First-principles data

Formula  Symmetry  Theory  Remark  top zone-centre optical mode [cm-1]  measured
beta-tin  -  LDA  without LO-TO splitting  135  highest zone-centre phonon 126.6 cm⁻¹ (β-Sn, Γ5 mode, zero-pressure value of fit to pressure data, Raman spectroscopy)
antimony telluroiodide  P3m1, no. 156  r2SCAN+rVV10  without LO-TO splitting  181  -